CdTiO3 [Pnma, No. 62]
functional: r2SCAN with the gap of HSE06, with independent particles
film's extinction coefficient k at 532 nm: 0.00
film's refractive index n at 532 nm: 2.49